Calculated properties

Calculations on TcWTa2 (Fm-3m, No. 225) with r²SCAN yield a volume of the conventional unit cell (Z = 4) of 261.9 Å³.

With MEAM (force field), we obtain for FeCo (R-3m, No. 166) a volume of the conventional unit cell (hexagonal axes) of 70.08 Å³ and a number of formula units Z of 3.

With r²SCAN, we obtain for BiRaO3 (R3, No. 146) a volume of the conventional unit cell (hexagonal axes) of 571.2 Å³ and a number of atoms in the cell of 30.

Calculations on K3B6O10Br (R3m, No. 160) with revPBE yield a volume of the conventional unit cell (hexagonal axes) of 848.4 Å³ and a number of atoms in the cell of 60.

With r2SCAN+rVV10, we obtain for CmAtBr2 (C2/m) a volume of the conventional unit cell (16 atoms) of 644.2 Å³.

With r²SCAN, we obtain for AuSrAs (P-6m2, No. 187) a volume of the conventional unit cell (3 atoms) of 75.02 Å³.

Calculations on LiKO8I2 (R-3m, No. 166) with PBEsol yield a volume of the conventional unit cell (hexagonal axes, 36 atoms) of 575.2 Å³.

With optB88-vdW, we obtain for MoTaSe2Te2 (P-6m2, No. 187) a volume of the conventional unit cell (Z = 1) of 149.6 Å³.

Calculations on Cu2SrSi2 (I4/mmm, No. 139) with r²SCAN yield a volume of the conventional unit cell (Z = 2) of 172.5 Å³.

Calculations on Hg2SSe (P3m1, No. 156) with Stillinger-Weber (force field) yield a volume of the conventional unit cell (4 atoms) of 106.3 Å³ and a volume per atom of 26.57 Å³.

With SevenNet-0 (machine-learned potential), we obtain for Ru4TaCN4 (P3m1, No. 156) a volume of the conventional unit cell (Z = 1) of 124.2 Å³ and a volume per atom of 12.42 Å³.

With r²SCAN, we obtain for Cu4KSe3 (P4/mmm, No. 123) a volume of the conventional unit cell of 155.4 Å³ and a number of atoms in the cell of 8.

Calculations on ZnSrGe2O6 (R-3, No. 148) with PBEsol+D3(BJ)+U yield a volume of the conventional unit cell (hexagonal axes) of 384.4 Å³ and a number of atoms in the cell of 30.

With PBE, we obtain for MoTi3C4 (I4/mmm, No. 139) a volume of the conventional unit cell of 162.4 Å³ and a number of atoms in the cell of 16.

With PBEsol, we obtain for SnInNb6 (Pm-3, No. 200) a volume of the conventional unit cell (8 atoms) of 144.9 Å³ and a volume per atom of 18.12 Å³.

With PBE, we obtain for 15R-ZnS a volume of the conventional unit cell (hexagonal axes) of 601.2 Å³ and a number of atoms in the cell of 30.

With r²SCAN, we obtain for NbMo3 (Cmmm) a volume of the conventional unit cell (Z = 2) of 129.5 Å³ and a volume per atom of 16.19 Å³.

Calculations on MgPt5P (P4/mmm) with r2SCAN+rVV10 yield a volume of the conventional unit cell (7 atoms) of 105.7 Å³.

With r²SCAN, we obtain for Pt6NiCo (Fm-3m, No. 225) a volume of the conventional unit cell (Z = 4) of 460.8 Å³.

Calculations on Ga4Mn (Im-3m, No. 229) with MS2 yield a volume of the conventional unit cell of 169.6 Å³ and a number of formula units Z of 2.

Calculations on InAg2Ni3 (C2, No. 5) with PBEsol yield a volume of the conventional unit cell (Z = 2) of 167.2 Å³.

With r²SCAN, we obtain for Zn2Hg4SnCdTe8 (Cm, No. 8) a volume of the conventional unit cell of 1070 Å³ and a number of formula units Z of 2.

With r²SCAN, we obtain for YIr3B2 (P6/mmm) a volume of the conventional unit cell of 80.22 Å³ and a number of atoms in the cell of 6.

Calculations on HfTaAlC (P-3m1) with PBEsol yield a volume of the conventional unit cell of 121.3 Å³, a number of atoms in the cell of 8 and a volume per atom of 15.16 Å³.